DFT results

BLYP run on MgCdSi2As4 (I-4) finished: unit cell volume = 409.4 Å³, number of atoms in the cell = 16
DFT (PBEsol) run on PdMg (P4/mmm) finished: unit-cell volume (Z = 1) = 30.98 Å³
SCAN+rVV10 run on MoRu₂Si (P4/mmm) finished: unit cell volume = 53.01 Å³, number of atoms in the cell = 4, volume per atom = 13.25 Å³
r²SCAN+rVV10 run on Mg₂Sn₅Se₁₂ (P2/m) finished: unit cell volume = 492.5 Å³, number of formula units Z = 1
r²SCAN+rVV10 run on Th₂OsSi₂ (C2/m) finished: volume of the unit cell (Z = 4) = 440.2 Å³
PET-OMat-S (machine-learned potential) run on MnRhNiSn (F-43m) finished: unit-cell volume (16 atoms) = 237.0 Å³
DFT (r2SCAN) run on LiMg₂Zn₃Be₃ScSe₁₀ (Pm) finished: unit cell volume = 408.0 Å³, number of formula units Z = 1
MACE-MPA-0 (machine-learned potential) run on Ag₂Au₂Sn (Cm) finished: unit cell volume = 191.9 Å³, number of formula units Z = 2